Computed values

Task: estimate the r²SCAN+U result for CrCuF5 [C2/m].
Answer: size of the Cr NMR quadrupolar coupling C_Q 3.95 MHz and maximum chromium nuclear quadrupole resonance (NQR) frequency 2.00 MHz

Q: What does r²SCAN give for Pt9ZnAl2 [P4/mmm]?
A: The electric field gradient V_zz at Zn is 0.61 ×10²¹ V/m², the quadrupole asymmetry parameter for zinc is 0.00, the size of the Zn NMR quadrupolar coupling C_Q is 1.80 MHz, the maximum zinc nuclear quadrupole resonance (NQR) frequency is 0.540 MHz, the electric field gradient V_zz at Al is -0.11 ×10²¹ V/m² and the quadrupole asymmetry parameter for aluminum is 0.00.

Q: What does r²SCAN+rVV10 give for Ti5CN4 [R-3m]?
A: The volumetric mass density is 5.34 g/cm³, the energy relative to competing phases is 11 meV atom⁻¹, the cohesive energy is 6.98 eV atom⁻¹ and the density of states at the Fermi level is 0.39 per eV per atom.

Q: What does r²SCAN+rVV10 give for C14H10Cl4 [P21]?
A: The bulk modulus is 10 GPa.

Q: What does r²SCAN give for V2PtBaO8 [C2/m]?
A: The formation energy from the elements is -2.29 eV atom⁻¹.

Q: What does HSE06 give for CuCrAsO6 [P42nm]?
A: The theoretical energy gap is 1.49 eV.

Task: estimate the r²SCAN + spin-orbit coupling result for n-type carriers in BiRbS2 [R-3m] (remark: The undoped crystal's own electrons and holes change the coefficient by 10 μV/K or more up to 10¹⁸ per cm³ at 900 K, and the second set's often at heavier doping and lower temperature too. Those values hang on the gap, and on giving electrons and holes the same relaxation time. r2SCAN usually makes a gap too narrow. HSE06 gives these bands a gap of 1.49 eV).
Answer: maximum power factor divided by relaxation time at 300 K 4.0 ×10¹⁰ W/(m K² s), maximum power factor divided by relaxation time at 600 K 11 ×10¹⁰ W/(m K² s) and maximum power factor divided by relaxation time at 900 K 16 ×10¹⁰ W/(m K² s)

Task: estimate the r²SCAN result for SnGaCuSe4 [I-4].
Answer: n_o 3.016 and n (E ∥ c) 3.062

Q: What does PET-MAD-S 1.6 (machine-learned potential) give for Ta4AlB10 [P6/mmm]?
A: The second-order elastic constant C44 is 98.75 GPa and the polycrystalline Poisson's ratio ν (Hill average) is 0.242.

Task: estimate the HSE06 result for a-Al–Y–Si–O (22.5 at.% Al, 14.2 at.% Y, 2.8 at.% Si and 60.6 at.% O) (remark: a learned potential made the glass).
Answer: theoretical bandgap energy with band tails included 5.34 eV

Task: estimate the B3PW91 result for BiSrBS4 [C2/m].
Answer: theoretical energy gap 2.97 eV

Task: estimate the r²SCAN+rVV10 result for vanadium disulfide [Fmm2].
Answer: effective electron mass in the c direction 1.0 m0 and effective electron mass in the a direction 1.5 m0

Task: estimate the r²SCAN+rVV10 result for C13H10Br2N2O [C2/c].
Answer: number of electrons in occupied 2p states per C atom 2.7, occupied C 2p band centre relative to the VBM -5.04 eV, number of electrons in occupied 1s states per H atom 0.7, occupied H 1s band centre relative to the VBM -6.41 eV, number of electrons in occupied 2p states per O atom 4.7 and occupied O 2p band centre relative to the VBM -3.56 eV

Task: estimate the HISS result for the (11-20) Al2B3P4As surface [R3m] (film thickness 6.9 Å).
Answer: E_vac − E_CBM 4.33 eV

Q: What does r²SCAN give for CrMo5 [Cmmm]?
A: The maximum ρλ over the transport axes is 19.0 ×10⁻¹⁶ Ω m².

Task: estimate the r²SCAN result for Ga2Ni3Tb [P6/mmm].
Answer: mean Bader effective charge Q_B of Tb 1.57 e, mean Bader effective charge Q_B of Ni -0.52 e and mean Bader effective charge Q_B of Ga 0.00 e

Task: estimate the r²SCAN result for Pb3NiTb5 [P6_3/mcm].
Answer: number of electrons in occupied 6p states per Pb atom 3.1 and occupied Pb 6p band centre relative to E_F -2.07 eV

Task: estimate the r²SCAN+rVV10 result for magnesium indium telluride [I-4].
Answer: m_e* (∥ ab) 0.19 m0 and effective electron mass in the c direction 0.28 m0

Task: estimate the r²SCAN with HSE06 band edges result for Ge_B in beta-yttrium borohydride.
Answer: E_ZPL (hole capture, initial charge 0) 4.69 eV, lattice relaxation energy for hole capture by the 0 charge state 1.95 eV, mean phonon energy E_ph for capture of a hole by the 0 charge state 104 meV, classical energy barrier for hole capture by multiphonon emission at charge 0 0.97 eV, PL peak position for radiative hole capture by the 0 charge state 2.75 eV and emission linewidth at 300 K for hole capture by the 0 charge state 1.08 eV

Task: estimate the r²SCAN result for Cu3AsSeS3 [Cm] (at 300 K).
Answer: Λ_median of heat-carrying phonons 110 nm, median group velocity of heat-carrying phonons 2.5 km s⁻¹ and median τ_ph (heat carriers) 39 ps

Q: What does r²SCAN+rVV10 give for WTa2InSe6 [P-6]?
A: The volumetric mass density is 7.71 g/cm³, the energy relative to competing phases is 38 meV atom⁻¹, the cohesive energy is 5.11 eV atom⁻¹ and the density of states at the Fermi level is 0.33 per eV per atom.

Task: estimate the r²SCAN result for Sr3LaAl3TaO12 [Cmmm].
Answer: electric field gradient V_zz at La -4.81 ×10²¹ V/m², quadrupole asymmetry parameter for lanthanum 0.72, size of the La NMR quadrupolar coupling C_Q 24.0 MHz, maximum lanthanum nuclear quadrupole resonance (NQR) frequency 4.85 MHz, electric field gradient V_zz at Ta 5.74 ×10²¹ V/m² and quadrupole asymmetry parameter for tantalum 0.61

Q: What does HSE06 give for Va_N^{0} (site 4 of 5) in In2B3N5 [Cm] (vs. pure elements, 30 atoms/cell) (remark: doubtful: it includes the strain energy of another functional's geometry)?
A: The energy of formation is 0.87 eV.

Q: What does r²SCAN give for IrPdB [Fdd2]?
A: The per cent change in a-axis length for a unit-cell volume change of 1 per cent is 0.36, the percent change in lattice parameter b per 1% change in volume is 0.33 and the Δc/c (%) per 1% ΔV/V is 0.31.